DFT results

Compound & Space group & Functional & Minimum interatomic distance [angstrom] \\
\hline
monoclinic S2Se5Sn7 & C2/m & DFT (PBEsol) & 2.882 \\
monoclinic AlGaInN3 & P2_1 & DFT (r2SCAN) & 1.887 \\